First-principles data

formula; space group; theory; bulk modulus B0 [GPa]
Ta2AuAl3; P6_3/mmc, No. 194; DFT-PBEsol; 176
BaSr2F; Fd-3m, No. 227; r2SCAN+rVV10; 20
Y4AgSeS2; P2/m, No. 10; DFT-r2SCAN; 82
InO(OH); P213; DFT-r2SCAN; 155
Sc3P; Pnma, No. 62; DFT-r2SCAN; 78
ScHf3; Imm2; DFT-r2SCAN; 96
CsMg3ZnBiAs2; Pmm2, No. 25; PET-OMat-S (machine-learned potential); 22
AgCuGa2Te2S2; C2, No. 5; DFT-PBEsol; 63